Simulation summary

NiScP2 (#129) / r2SCAN meta-GGA / abs(CQ) for Ni 13.5 MHz / highest nuclear quadrupole resonance frequency of nickel 6.73 MHz